DFT results

Ge1 La1 Mn2 Si1 (I4mm, no. 107), (001) biaxial strain, ε = +1% / AM05 / magnetic moment 0.71 μB/atom
Cu2 Ni1 O3 (Pmmn, no. 59) / r2SCAN+U / avg. on-site spring constant k of Cu 213 N/m / avg. on-site spring constant k of Ni 191 N/m / avg. on-site spring constant k of O 174 N/m
Cl8 Fe1 In2 (C2/m, no. 12) / r2SCAN+U+rVV10 / cell volume per atom 29.1 Å³ per atom
Fe16 Ga7 Ge1 Sc6 (Fm-3m, no. 225) / r2SCAN, quasi-harmonic to first order / mean linear thermal expansion coefficient at 300 K from r2SCAN 8.7 ppm/K / average linear thermal expansion coefficient from 300 to 1000 K calculated with r2SCAN 9.1 ppm/K / average Grüneisen parameter at 300 K (r2SCAN) 1.07 / r2SCAN thermal pressure coefficient at 300 K 2.85 MPa/K
S5 Sr2 Zn1 Zr1 (Cmc2_1, no. 36), holes / HSE06 with spin–orbit coupling / (PF/τ)_max (300 K, abs(S) ≥ 100 μV/K) 5.6 ×10¹⁰ W/(m K² s)
Ag6 Al5 Zn1 (C2/m, no. 12) / r2SCAN meta-GGA / zz component of the Zn electric-field-gradient tensor in its principal axis system -1.56 ×10²¹ V/m² / EFG asymmetry (Zn) 0.51 / unsigned quadrupole coupling constant (QCC) of Zn 4.61 MHz / Zn NQR frequency ν_NQR (highest line) 1.32 MHz
S4 Te1 Zr1 (C2/m, no. 12) / DFT-LDA / calculated Eg^dir 0.691 eV
Cu3Mn2O8 (P-1) / r2SCAN+U / C11 169 GPa / C12 66.2 GPa / C13 77.0 GPa / C22 101 GPa / C23 56.0 GPa / C33 149 GPa